{"compound": "Ir2Sc3Y", "space_group": "Pmc21, No. 26", "method": "r²SCAN", "σ_abs/V for a small spherical nanoparticle in water at λ = 400–700 nm [μm²/μm³]": 14, "σ_abs/V for a small spherical nanoparticle in water at λ = 700–1350 nm [μm²/μm³]": 5.6}
{"compound": "Zn3Ca2", "space_group": "Immm, No. 71", "method": "r²SCAN", "C44 [GPa]": 26.4, "C55 [GPa]": 15.2, "C66 [GPa]": 46.4}
{"compound": "Zn2Pt3Y", "space_group": "P63/mmc, No. 194", "method": "r²SCAN", "average Y Bader charge [e]": 1.86, "average Pt Bader charge [e]": -0.96, "average Zn Bader charge [e]": 0.51}
{"compound": "CaSi on Si(111)", "method": "r²SCAN", "interface energy per unit area [J m-2]": 0.702}
{"compound": "C12H9ClN4O3", "space_group": "Cc, No. 9", "method": "HSE", "theoretical VBM–CBM gap [eV]": 2.87}
{"compound": "TiAl2SrO6", "space_group": "C2/c, No. 15", "method": "r²SCAN shifted to the HSE06 gap", "refractive index nearly perpendicular to (100) at a wavelength of 589 nm": 1.73, "nb(589 nm)": 1.78, "refractive index at 589 nm at 5° to the c axis": 1.82}
{"compound": "FeNi", "space_group": "Pmmn", "method": "r²SCAN", "Fe 3d partial density of states at the Fermi level per eV per Fe atom": 0.53, "Ni 3d partial density of states at the Fermi level per eV per Ni atom": 0.64}
{"compound": "4H-SnS2", "space_group": "P63mc", "method": "r²SCAN and r²SCAN+rVV10", "ordinary refractive index": 2.726, "n (E ∥ c)": 2.257, "observed": "SnS2 (P-3m1): refractive index 2.85 (in the basal plane), refractive index 2.16 (along c)"}
{"compound": "Hf6Zn4InPb", "space_group": "I4/mmm", "system": "+1% biaxial strain in the (001) plane", "method": "HSE", "mean atomic volume [Å³/atom]": 19.7}
{"compound": "Mg3Pd2AgIn3", "space_group": "P-62m", "method": "r²SCAN", "density of electronic states at εF [per eV per atom]": 0.31}
{"compound": "ordered Sc0.5Ga0.25Al0.25N", "space_group": "C2/m, No. 12", "system": "(010) surface plane, 7.7 Å thick film", "method": "MACE-MPA-0 (machine-learned potential)", "surface energy σ [J m-2]": 2.13}
{"compound": "Ni4ScCa", "space_group": "F-43m, No. 216", "method": "r²SCAN", "imaginary dielectric function ε2 (interband only) at 0.5 eV": 58, "imaginary dielectric function ε2 (interband only) at 0.75 eV": 77, "imaginary dielectric function ε2 (interband only) at 1 eV": 52, "imaginary dielectric function ε2 (interband only) at 1.25 eV": 28, "imaginary dielectric function ε2 (interband only) at 1.5 eV": 30, "imaginary dielectric function ε2 (interband only) at 2 eV": 20}